Compound & Space group & Theory & Result \\
\hline
BiCrTeO6 & P-31c & r2SCAN+U & average frequency weighted by the Bi partial VDOS 92 cm-1; average frequency weighted by the Cr partial VDOS 325 cm-1; average frequency weighted by the Te partial VDOS 254 cm-1; average frequency weighted by the O partial VDOS 447 cm-1 \\
Ba3Si4P6 & P21/m & r²SCAN & average frequency weighted by the Ba partial VDOS 77 cm-1; average frequency weighted by the Si partial VDOS 331 cm-1; average frequency weighted by the P partial VDOS 260 cm-1 \\
MgFeTi₄O₁₀ & Amm2 & r2SCAN+U & average frequency weighted by the Mg partial VDOS 326 cm-1; average frequency weighted by the Fe partial VDOS 201 cm-1; average frequency weighted by the Ti partial VDOS 317 cm-1; average frequency weighted by the O partial VDOS 439 cm-1 \\
EuZn₂Ge₂ & P4/nmm & r²SCAN & average frequency weighted by the Eu partial VDOS 80 cm-1; average frequency weighted by the Zn partial VDOS 136 cm-1; average frequency weighted by the Ge partial VDOS 147 cm-1 \\
magnesium metavanadate & Amm2 & r²SCAN & average frequency weighted by the Mg partial VDOS 321 cm-1; average frequency weighted by the V partial VDOS 371 cm-1; average frequency weighted by the O partial VDOS 452 cm-1 \\
strontium hexafluoroarsenate & I-42d & r²SCAN & average frequency weighted by the Sr partial VDOS 132 cm-1; average frequency weighted by the As partial VDOS 346 cm-1; average frequency weighted by the F partial VDOS 345 cm-1 \\
LiMnF4 & P21/c & r2SCAN+U & average frequency weighted by the Li partial VDOS 312 cm-1; average frequency weighted by the Mn partial VDOS 303 cm-1; average frequency weighted by the F partial VDOS 299 cm-1 \\
AgCu₃O₄ & P4₂/m & r²SCAN & first moment of the normalized phonon density of states 311 cm-1; Debye temperature ΘD based on the mean phonon frequency ⟨ω⟩ 597 K; largest phonon band gap 30 cm-1; zero-point energy 57.9 meV per atom; specific heat cv at 298 K 0.444 kJ/(kg K) \\
Gd₃InO₆ & Cmc2₁ & r²SCAN & average frequency weighted by the Gd partial VDOS 139 cm-1; average frequency weighted by the In partial VDOS 166 cm-1; average frequency weighted by the O partial VDOS 393 cm-1 \\
full-Heusler Fe₂TaAl & - & r²SCAN & average frequency weighted by the Fe partial VDOS 265 cm-1; average frequency weighted by the Ta partial VDOS 161 cm-1; average frequency weighted by the Al partial VDOS 340 cm-1 \\
gallium orthoniobate & P2/c & r²SCAN & average frequency weighted by the Ga partial VDOS 220 cm-1; average frequency weighted by the Nb partial VDOS 252 cm-1; average frequency weighted by the O partial VDOS 463 cm-1 \\
AgGaTeSe & Cc & r2SCAN+rVV10 & average frequency weighted by the Ag partial VDOS 77 cm-1; average frequency weighted by the Ga partial VDOS 167 cm-1; average frequency weighted by the Te partial VDOS 114 cm-1; average frequency weighted by the Se partial VDOS 152 cm-1 \\
SrAg2SnSe2S2 & C2 & r2SCAN+rVV10 & average frequency weighted by the Ag partial VDOS 77 cm-1; average frequency weighted by the Sr partial VDOS 82 cm-1; average frequency weighted by the Sn partial VDOS 146 cm-1; average frequency weighted by the Se partial VDOS 134 cm-1; average frequency weighted by the S partial VDOS 218 cm-1 \\
BaMn(CO3)F2 & P63/m & r2SCAN+U & average frequency weighted by the Ba partial VDOS 88 cm-1; average frequency weighted by the Mn partial VDOS 195 cm-1; average frequency weighted by the C partial VDOS 1019 cm-1; average frequency weighted by the O partial VDOS 507 cm-1; average frequency weighted by the F partial VDOS 224 cm-1 \\
Na₂Fe₂OSe₂ & I4/mmm & r²SCAN & average frequency weighted by the Na partial VDOS 167 cm-1; average frequency weighted by the Fe partial VDOS 152 cm-1; average frequency weighted by the O partial VDOS 353 cm-1; average frequency weighted by the Se partial VDOS 128 cm-1 \\
SnN₂Se₂ & C2/m & r2SCAN+rVV10 & average frequency weighted by the Sn partial VDOS 136 cm-1; average frequency weighted by the N partial VDOS 458 cm-1; average frequency weighted by the Se partial VDOS 141 cm-1 \\